First-principles data

| compound | symmetry | functional | lowest Γ-point phonon frequency excluding acoustic modes (imaginary reported as negative) [cm-1] |
|---|---|---|---|
| Ga4PSb3 | R3m | r2SCAN | 40.96 |
| Li2ZnBr2I2 | P1 | HSE06 | 47.39 |